With r2SCAN, we obtain for Ba₄KNb₄O₂₄Rb₃Ti₄ (space group R3m, rhombohedral) a largest transverse coefficient e31,f of a clamped film of 19.73 C/m² and a largest harvesting figure e31,f²/ε of 180.1 GPa.